* MnIrTe4 [P-3m1]: r²SCAN formation energy per atom -0.4 eV atom⁻¹
* Cu5O4F [P6/mmm]: r²SCAN formation energy per atom -0.7 eV atom⁻¹
* Mg3MnScN4 [I-4m2]: r²SCAN formation energy per atom -0.9 eV atom⁻¹
* Na3Mn2Te4 [C2/c]: r2SCAN+rVV10 formation energy per atom -0.8 eV atom⁻¹
* YPt2Al3 [P6/mmm]: MACE-MPA-0 (machine-learned potential) formation energy per atom -1.0 eV atom⁻¹
* ZrRhAu [P63/mmc]: r²SCAN formation energy per atom -0.7 eV atom⁻¹
* CaYO(BO3) [Pnma]: r²SCAN formation energy per atom -3.4 eV atom⁻¹
* Ti2CoIr2CuGa2 [P-4m2]: r²SCAN formation energy per atom -0.6 eV atom⁻¹
* EuMoO4F [P21/c]: r²SCAN formation energy per atom -2.8 eV atom⁻¹
* CsRb3Te2Cl8Br4 [P-4m2]: PET-MAD-S 1.6 (machine-learned potential) formation energy per atom -1.5 eV atom⁻¹
* Heusler YbNi2Sn: r²SCAN formation energy per atom -0.3 eV atom⁻¹
* Sr3LaMnCrO8 [Amm2]: r2SCAN+U formation energy per atom -3.0 eV atom⁻¹
* ScIrSi3 [I4mm]: PET-OMat-S (machine-learned potential) formation energy per atom -0.6 eV atom⁻¹
* Zr4N5 [I4/m]: r²SCAN formation energy per atom -1.8 eV atom⁻¹
* TiTaNbCo [F-43m]: PET-OMat-S (machine-learned potential) formation energy per atom -0.1 eV atom⁻¹
* LaPdGeN [P4/nmm]: r²SCAN formation energy per atom -1.0 eV atom⁻¹